orthorhombic strontium pyroantimonate (Sr2Sb2O7) (#63) | r2SCAN | unit cell volume (44 atoms) 617.2 Å³